Calculated properties

Within r²SCAN, orthorhombic CsGdI4 (No. 57) (remark: the magnetic order is undecided) is found to have a magnetic moment of 0.00 μB per formula unit.

orthorhombic Fe2MnPt3Ni2 (No. 47) was studied in TPSS (remark: not the ground state), where its net magnetisation equals 11.66 μB per formula unit.

monoclinic Co3OF5 (No. 11) was studied in r²SCAN, where its total magnetic moment per formula unit equals 0.00 μB.

orthorhombic Fe2Pt2Ni3 (No. 65) was studied in PBEsol (remark: another spin order may be lower), where its total magnetic moment per formula unit equals 7.77 μB.

(S4)(PF6)2 (P-1) was studied in r2SCAN+D4, where its net magnetic moment equals 0.00 μB per formula unit.

Within r2SCAN+rVV10, cubic RbAuI2 (No. 205) is found to have a total spin moment per formula unit of 0.00 μB.

Within r2SCAN+rVV10, orthorhombic Ba5P4 (No. 64) is found to have a magnetic moment of 0.00 μB per formula unit.

MnTe (Fm-3m) was studied in PBE (remark: other calculations of this phase find no net moment), where its magnetic moment equals 4.50 μB/formula unit.

Within r²SCAN, cubic ZrNiRuIn (No. 216) is found to have a net moment per formula unit of 0.79 μB.

tetragonal SrLaCuO4 (No. 107) was studied in PBE, where its total spin moment per formula unit equals 0.00 μB.

Within r²SCAN, orthorhombic Li2GeSe3 (No. 36) is found to have a magnetic moment of 0.00 μB per formula unit.

monoclinic Sr3CaBi12 (No. 6) was studied in r2SCAN+rVV10, where its total magnetic moment per formula unit equals 0.00 μB.

rhombohedral DyZnPO (No. 166) was studied in PBEsol (remark: other calculations of this phase find no net moment), where its magnetic moment per formula unit equals 4.92 μB.

Within PBEsol, cubic Co3RuGa4 (No. 229) is found to have a net magnetisation per formula unit of 0.00 μB.

Within PBE, cubic Y4Ir3 (No. 220) is found to have a magnetic moment per formula unit of 0.00 μB.

Within r²SCAN, hexagonal Co3Zn (No. 194) is found to have a net magnetic moment of 5.4 μB/formula unit.